Formula  Symmetry  Functional  Remark  Result  measured
RhZnF6  No. 148  r²SCAN  the magnetic order is undecided  largest atom-resolved magnetic moment 0.58 μ_B; μ0M 0.12 T; energy gain of the FM state over the most stable alternative spin configuration 0.0 meV per magnetic atom  -
chalcopyrite CdSiAs2  -  GGA-PBE  -  formation energy from the elements -0.13 eV/atom  formation enthalpy -74.5 kJ/mol
ordered Na0.5Li0.5MnF3  No. 7  r²SCAN  -  calculated direct gap Eg^dir 3.45 eV  -
GaBPSb  No. 156  PET-OMAD-S (machine-learned potential)  -  softest optical mode frequency at q = 0 (negative if unstable) 75.78 cm-1  -